Computed values

LaMgAlS₄ (I222) by r2SCAN → net moment 0.00 μB/formula unit
CaCuO₂ (Cmcm) by r2SCAN → net moment 0.00 μB/formula unit
Li₃BiSe₂Br₂ (P3m1) by r2SCAN+D4 → net moment 0.00 μB/formula unit
MnIn₂GeO₆ (R3) by r2SCAN+U → net moment 0.00 μB/formula unit
VNi₅ (Cmmm) by r2SCAN → net moment 0.41 μB/formula unit
BiIn₃Te₂ (I4/mmm) by r2SCAN → net moment 0.00 μB/formula unit
MnCo₂Tl₃ (P4/mmm) by PBEsol+SOC (remark: another spin order may be lower) → net moment 4.72 μB/formula unit
Ca₃Mn₂O₅ (Immm) by rVV10 (remark: another spin order may be lower) → net moment 6.44 μB/formula unit
TiHf2TaO8 (C222) by PBEsol (remark: not the ground state) → net moment 0.62 μB/formula unit
NaCdAs (P-62m) by r2SCAN → net moment 0.00 μB/formula unit
C₄H₂O₂SCl₂ (C2/c) by r2SCAN+rVV10 → net moment 0.00 μB/formula unit
Ti6Mn5Pt (Immm) by r2SCAN → net moment 2.45 μB/formula unit